{"compound": "VMn2", "space_group": "I4/mmm", "method": "PBEsol+DMFT at 600 K with a fixed double counting, paramagnetic", "PM-state E_gap (DMFT) [eV]": 0.0, "m*/m_band (DMFT)": 3.50, "γ per formula unit (DMFT) [mJ/(mol K²)]": 52.3, "maximum root-mean-square z component of the instantaneous local moment in DMFT [μ_B]": 2.76, "long-time μ_loc (DMFT) [μ_B]": 1.92}